Simulation summary

We ran HSE06 hybrid DFT on HgNp(SO4)2 (space group P-3m1) and found that its theoretical bandgap is 1.6 eV. When Sr2PdSb (space group P21/m) is calculated with r2SCAN+rVV10, the magnetization M is 0.0 μB/atom.